DFT results

AcScO3 (#62), share: 22 by r2SCAN0 with 22% exact exchange -> band gap by r2SCAN0 with 22% exact exchange 6.65 eV